DFT results

| Compound | Space group | Theory | Result |
|---|---|---|---|
| Mn5V3 | Cmmm | r²SCAN | formation enthalpy -0.17 eV atom⁻¹ |
| InSiTe3 | P-31m | HSE06+D3 | theoretical bandgap 1.04 eV |